Simulation summary

According to CHGNet 0.3.0 (machine-learned potential), GeC4Si3 [P3m1] has a cell volume of 88.74 Å³ and a number of atoms in the cell of 8.
At the DFT (PBEsol) level, Fe8B3C [P422] shows a cell volume (12 atoms) of 102.5 Å³ and a volume per atom of 8.540 Å³.
At the DFT (r2SCAN) level, La4CoCd [F-43m] shows a cell volume of 2783 Å³ and a number of formula units Z of 16.
At the PET-OMAD-S+D3(BJ) (machine-learned potential) level, Sb4Sc3BiSe6Te6 [Pm] shows a cell volume (20 atoms) of 523.3 Å³.
At the SCAN level, CaNiCN [P4/nmm] shows a cell volume of 87.70 Å³ and a number of atoms in the cell of 8.
According to DFT (r2SCAN), Ni2SiP5 [C2/m] has a cell volume (Z = 4) of 475.8 Å³.
At the DFT (r2SCAN) level, FeAl31O48 [P1] shows a cell volume (Z = 1) of 668.8 Å³.
At the DFT (r2SCAN) level, YSc5S6 [C2/m] shows a cell volume of 438.2 Å³, a number of formula units Z of 2 and a volume per atom of 18.26 Å³.
According to TPSS, Ti3Nb3W2Al4 [I4/mmm] has a cell volume of 391.6 Å³, a number of atoms in the cell of 24 and a volume per atom of 16.31 Å³.
At the DFT (PBE) level, cotunnite-type lead dibromide shows a cell volume of 510.5 Å³ and a number of atoms in the cell of 12.
According to DFT-LDA, AuCd [R-3m] has a cell volume (hexagonal axes) of 106.2 Å³ and a number of formula units Z of 3.
According to DFT (PBEsol), In3GaAl2N6 [P3m1] has a cell volume (Z = 2) of 313.7 Å³.
At the r2SCAN+U level, BeCoAlO4 [Pnma] shows a cell volume (Z = 4) of 227.9 Å³.
According to DFT (PBEsol), UCo2Ni2Sn [Imm2] has a cell volume (Z = 2) of 163.8 Å³.
At the PET-OMAD-S (machine-learned potential) level, Cu6GaGe [Pmm2] shows a cell volume (8 atoms) of 96.76 Å³ and a volume per atom of 12.09 Å³.
At the DFT (r2SCAN) level, Tl2SnZn2Te4 [C2/m] shows a cell volume of 578.7 Å³ and a number of atoms in the cell of 18.
At the DFT (r2SCAN) level, GdAu [Pmma] shows a cell volume (Z = 2) of 94.84 Å³ and a volume per atom of 23.71 Å³.
At the HSE06+D3(BJ) level, P2Se [C2/m] shows a cell volume (Z = 4) of 260.3 Å³.
According to r2SCAN+rVV10, RbK5Te3 [C2/c] has a cell volume (36 atoms) of 1644 Å³ and a volume per atom of 45.68 Å³.
According to DFT (PBEsol), ScAuIn [P-6m2] has a cell volume (Z = 1) of 59.94 Å³.
At the GAM level, TaAgAl [Imma] shows a cell volume of 199.5 Å³ and a number of atoms in the cell of 12.
According to PBE+D4, tetragonal AgI [P4/nmm] has a cell volume (Z = 2) of 120.0 Å³.
According to SevenNet-0 (machine-learned potential), Hf2V2C3 [I4/mmm] has a cell volume of 170.5 Å³ and a number of atoms in the cell of 14.
At the DFT (r2SCAN) level, β-SrCN2 [R-3m] shows a cell volume (hexagonal axes) of 206.3 Å³ and a number of atoms in the cell of 12.
At the DFT (PBE) level, hexagonal GST-124 shows a cell volume (hexagonal axes) of 637.4 Å³ and a number of atoms in the cell of 21.
According to PET-OMat-S (machine-learned potential), Ba3SrPb4 [Cm] has a cell volume (16 atoms) of 666.9 Å³.
According to AM05, Sr2SnTiO6 [Fm-3m] has a cell volume of 511.2 Å³ and a number of atoms in the cell of 40.
At the DFT (r2SCAN) level, PdHf2 [Fm-3m] shows a cell volume of 263.6 Å³ and a number of formula units Z of 4.
According to DFT (PBE), Mn2Co4GeSi [P4/mmm] has a cell volume (8 atoms) of 91.68 Å³.
At the DFT (PBEsol) level, Hf2MoSiC4 [P3m1] shows a cell volume (8 atoms) of 108.0 Å³.
At the PBEsol+D3 level, RbKAu2SeS [Amm2] shows a cell volume of 330.1 Å³ and a number of formula units Z of 2.
At the MACE-MPA-0 (machine-learned potential) level, PtCu5Co4 [P3m1] shows a cell volume of 121.3 Å³ and a number of atoms in the cell of 10.